{"compound": "FrBaSbS4", "space_group": "P21/m", "method": "r2SCAN+rVV10", "constant-volume heat capacity at 50 K [J/(mol K)]": 76.3, "constant-volume heat capacity at 100 K [J/(mol K)]": 118.3, "constant-volume heat capacity at 200 K [J/(mol K)]": 151.2, "constant-volume heat capacity at 298 K [J/(mol K)]": 162.4, "constant-volume heat capacity at 600 K [J/(mol K)]": 171.5, "constant-volume heat capacity at 1000 K [J/(mol K)]": 173.6}